Hf15Ti7RuWO48 (space group Cmm2) by r²SCAN => total magnetization per formula unit 0.00 μ_B
Cu2In2Li3S10Tl3 (space group C2) by r²SCAN => total spin moment 0.00 μB per formula unit
O5SrTeZn (space group C2/c) by r2SCANh => magnetic moment 0.00 μB/formula unit
Cu3PS3Se (space group Pmn2_1) by HSE => total spin moment per formula unit 0.00 μB
Al5Ga2N6O2Rb (space group Cmc2_1) by r2SCAN+rVV10 => magnetic moment 0.00 μB/formula unit
AsCo3Ni4Si13 (space group R3) by r²SCAN => net magnetic moment 0.00 μB per formula unit
Cu4Se4Ti (space group P-43m) by HSE06+D3 => magnetic moment per formula unit 0.00 μB
Ta3N (space group C2/c) by r²SCAN => total spin moment per formula unit 0.00 μB
MnPtSn (space group P42/mmc) by GGA-PBEsol (remark: another spin order may be lower) => magnetic moment 4.24 μB/formula unit
Al3PdTi2 (space group R-3m) by r²SCAN (remark: another spin order may be lower) => net moment per formula unit 2.35 μB
C3HfNbTa (space group P3m1) by r²SCAN => total spin moment 0.00 μB/formula unit
Be4Co3Ni2P (space group R-3m) by r²SCAN => total spin moment 0.00 μB/formula unit
F8SbV (space group P2_1/c) by r2SCAN+rVV10 => net magnetic moment 0.00 μB/formula unit
zinc-blende GaAs (space group F-43m) by r2SCANh => total magnetic moment per formula unit 0.00 μB
gupeiite (triiron silicide) by GGA-PBEsol => total spin moment per formula unit 4.73 μB
ClFr2I5Mn (space group I4mm) by PBEsol+U (remark: another spin order may be lower) => total spin moment 3.08 μB/formula unit
Co3YZr2 (space group P4/mmm) by r²SCAN => total magnetic moment per formula unit 2.35 μB
CdCs2SnTe4 (space group C2/c) by r2SCAN+rVV10 => magnetic moment 0.00 μB per formula unit
BiLaSn (space group P4/nmm) by r²SCAN => M_tot 0.00 μB per formula unit
Ge2LiMnO6 (space group C2/c) by r²SCAN (remark: the magnetic order is undecided) => net moment per formula unit 4.0 μB
CrGa14GeTi4 (space group I4/m) by GGA-PBEsol (remark: the magnetic order is undecided) => total magnetic moment 1.27 μB/formula unit
FeNiTi2 (space group Fm-3m) by r²SCAN => total spin moment 1.07 μB/formula unit
BiNb2SbO8 (space group P21) by r²SCAN => total magnetic moment per formula unit 0.00 μB
HNb2Se4 (space group Pmma) by r²SCAN => total spin moment per formula unit 0.8 μB
CdI3K (space group Cmcm) by vdW-DF3-opt2 => total magnetic moment per formula unit 0.00 μB
Co4TiW (space group F-43m) by GGA-PBE => net moment 1.61 μB/formula unit
BaPtS (space group Pnma) by GGA-PBE => magnetic moment per formula unit 0.00 μB
OsSb2 (space group Pnnm) by r2SCAN+rVV10 => magnetic moment 0.00 μB/formula unit
Ba2Lu5NaO10 (space group P2_1/c) by HSE => total spin moment per formula unit 0.00 μB
Co2Ni2PdPt5 (space group P2/m) by LDA (remark: another spin order may be lower) => total magnetization per formula unit 6.79 μ_B
BiClO2Pb (space group I4mm) by HSE06+D3 => total magnetic moment per formula unit 0.00 μB
Au3Ti4W (space group P4/mmm) by r²SCAN => total magnetic moment 2.81 μB per formula unit